PBEsol gives KRbNaIrBr6 [Cm] a unit-cell volume (20 atoms) of 648.0 Å³ and a volume per atom of 32.40 Å³.
PBE+D3(BJ) predicts that ruthenium(IV) sulfide (RuS2) [Pnnm] has a unit-cell volume of 90.50 Å³ and a number of atoms in the cell of 6.
r2SCAN+rVV10 predicts that In5Ge5Si5AsP4 [Pmn2_1] has a unit-cell volume of 932.4 Å³ and a number of formula units Z of 2.
vdW-DF-C09 predicts that ZnO [P42/mnm] has a unit-cell volume of 97.96 Å³ and a number of atoms in the cell of 8.
r2SCAN+rVV10 gives HfSnF6 [P2/c] a unit-cell volume of 213.0 Å³, a number of formula units Z of 2 and a volume per atom of 13.31 Å³.
HSEsol predicts that LiBa24Sb6I29 [C2/m] has a unit-cell volume of 5963 Å³ and a number of atoms in the cell of 120.
SCAN predicts that copper(II) metaarsenite (CuAs2O4) [P4_2/mbc] has a unit-cell volume of 412.4 Å³, a number of formula units Z of 4 and a volume per atom of 14.73 Å³.
SevenNet-0 (machine-learned potential) predicts that Hf2CO [P-3m1] has a unit-cell volume of 49.15 Å³ and a number of formula units Z of 1.
r2SCAN+U predicts that WTeO6 [P2_1/c] has a unit-cell volume (32 atoms) of 387.8 Å³.
r2SCAN predicts that InAlPSb [P-4m2] has a unit-cell volume of 218.3 Å³ and a number of formula units Z of 2.
TM predicts that Ga3AlPAs3 [R3m] has a unit-cell volume (hexagonal axes) of 525.1 Å³, a number of atoms in the cell of 24 and a volume per atom of 21.88 Å³.
rMS-RPBEl predicts that TiTaRuAl [Pmmm] has a unit-cell volume of 62.07 Å³, a number of atoms in the cell of 4 and a volume per atom of 15.52 Å³.
PBE gives RbDy2CuSe4 [Cmcm] a unit-cell volume (Z = 4) of 855.7 Å³.
WC gives ZnPtSn [F-43m] a unit-cell volume of 236.0 Å³ and a number of formula units Z of 4.
vdW-DF-cx gives Zr3I2Br4 [Cm] a unit-cell volume of 478.4 Å³ and a number of atoms in the cell of 18.
r2SCAN predicts that HfMoSn2S8 [C2/m] has a unit-cell volume (24 atoms) of 552.8 Å³ and a volume per atom of 23.03 Å³.
r2SCAN gives Pt8In2Bi [P4/mmm] a unit-cell volume (11 atoms) of 191.9 Å³ and a volume per atom of 17.45 Å³.
r2SCAN+rVV10 predicts that SmBiW2O9 [Pnma] has a unit-cell volume (Z = 4) of 726.4 Å³.
r2SCAN+rVV10 predicts that KCd4AsP2 [R-3m] has a unit-cell volume (hexagonal axes, Z = 3) of 592.1 Å³.
PET-OMAD-S (machine-learned potential) gives Ga4Al2N3P3 [P3m1] a unit-cell volume (Z = 1) of 181.1 Å³.
HISS gives dicalcium diphosphate (Ca2P2O7) [C2/m] a unit-cell volume (22 atoms) of 285.7 Å³.
PET-OMAD-S (machine-learned potential) predicts that RbYS2 [R-3m] has a unit-cell volume (hexagonal axes) of 316.7 Å³ and a number of formula units Z of 3.
PBEsol predicts that Be2C3 [Pnnm] has a unit-cell volume of 80.59 Å³, a number of formula units Z of 2 and a volume per atom of 8.059 Å³.
r2SCAN+rVV10 gives MgYNO [P4/mmm] a unit-cell volume (4 atoms) of 50.40 Å³ and a volume per atom of 12.60 Å³.
MACE-MPA-0 (machine-learned potential) gives SnHf3Ge4 [P-43m] a unit-cell volume (Z = 1) of 232.1 Å³.
SevenNet-l3i5 (machine-learned potential) predicts that NaLiCuF6 [P-31c] has a unit-cell volume (18 atoms) of 222.5 Å³ and a volume per atom of 12.36 Å³.
HSE06 gives Sr3Ta2O8 [C2/c] a unit-cell volume (Z = 4) of 796.1 Å³.
Stillinger-Weber (force field) predicts that Zn2Hg2STe3 [R3m] has a unit-cell volume (hexagonal axes, 24 atoms) of 688.2 Å³.
r2SCAN+U gives lithium cobalt arsenate (LiCoAsO4) [Imma] a unit-cell volume (Z = 4) of 276.6 Å³.
HSE06 predicts that lithium metaantimonate (LiSbO3) [R-3] has a unit-cell volume (hexagonal axes, 30 atoms) of 342.9 Å³.
PET-OMAD-S (machine-learned potential) predicts that Cu3BiS4 [I-42m] has a unit-cell volume of 314.0 Å³, a number of formula units Z of 2 and a volume per atom of 19.62 Å³.
HSE06 predicts that Mg2CdTi3Ru3Ir3 [Imm2] has a unit-cell volume (Z = 2) of 352.0 Å³.